Simulation summary

monoclinic Ba₂PdAs₂ in C2/m; DFT-HSE06; computed band gap 0.00 eV
orthorhombic TaFeNi in Imma; DFT-r2SCAN; Ta 5d partial density of states at the Fermi level per eV per Ta atom 1.36; Fe 3d partial density of states at the Fermi level per eV per Fe atom 0.86; Ni 3d partial density of states at the Fermi level per eV per Ni atom 0.99
Na2LiAlF6 in P21/c; DFT-r2SCAN; elastic stiffness constant C44 49.1 GPa; elastic stiffness constant C55 42.8 GPa; elastic stiffness constant C66 27.4 GPa; elastic stiffness constant C15 1.9 GPa; elastic stiffness constant C25 -0.5 GPa; elastic stiffness constant C35 1.6 GPa
cubic Li₂CdSi(110) surface in F4̄3m; r2SCAN+rVV10; workfunction 3.06 eV
tetragonal TlAgCoBr₄ in I4̄; r2SCAN+U+rVV10; computed band gap 2.34 eV
monoclinic CdHgTe₂ in P2₁/c, 2D slab, 1 layer; PET-OMat-S+D3(BJ) (machine-learned potential); cleavage energy 0.41 J/m^2
monoclinic Mg₄SnBi in C2/m; DFT-r2SCAN; CIELAB lightness 72; a* coordinate in CIELAB color space 1; b* coordinate in CIELAB colour space -9; chroma C* 9
orthorhombic Cs₃AuGe₄ in Pmmn, +2.4% biaxial strain in the (001) plane; DFT-r2SCAN; computed minimum vertical band gap 1.183 eV
orthorhombic Cd₃PI₃ in Cmc2₁; DFT-r2SCAN; E_form -0.54 eV atom⁻¹
LaRhIrAl5 in Imm2; DFT-r2SCAN; elastic stiffness constant C44 43.7 GPa; elastic stiffness constant C55 42.3 GPa; elastic stiffness constant C66 68.8 GPa
BaCuAs in P63/mmc, electrons; r2SCAN+SOC (remark: The undoped crystal's own electrons and holes change the coefficient by 10 μV/K or more up to 10²⁰ per cm³ at 300 K, up to 10²⁰ at 600 K and up to 10²¹ at 900 K, and the second set's often at heavier doping and lower temperature too. Those values, of which some even have their sign reversed, hang on the overlap, and on giving electrons and holes the same relaxation time. r2SCAN can close a real gap. HSE06 gives these bands a gap of 0.10 eV); maximum PF/τ at 300 K 4.0 ×10¹⁰ W/(m K² s); maximum PF/τ at 600 K 15 ×10¹⁰ W/(m K² s); maximum PF/τ at 900 K 29 ×10¹⁰ W/(m K² s)
tetragonal Ba₄Zr₃O₁₀ in I4/mmm, electrons in the conduction band; r2SCAN+SOC; thermopower S with 1e+18 carriers/cm³ at 600 K -560 μV K⁻¹; thermopower S with 1e+19 carriers/cm³ at 600 K -363 μV K⁻¹; thermopower S with 1e+20 carriers/cm³ at 600 K -172 μV K⁻¹; thermopower S with 1e+21 carriers/cm³ at 600 K -77 μV K⁻¹